Task: estimate the QSGW with the vertex result for Ca2AuSb (Fm-3m, #225).
Answer: band gap by QSGW with the vertex 0.52 eV and least direct gap by QSGW with the vertex 0.52 eV